DFT results

PET-OMat-S (machine-learned potential) predicts that In₃Al₂GaN₆ (indium aluminum gallium nitride) (Cm) has a unit cell volume (24 atoms) of 320.1 Å³.
r²SCAN+SOC gives SrMgIrGa intermetallic (R3m) a unit cell volume (hexagonal axes) of 283.7 Å³ and a number of formula units Z of 3.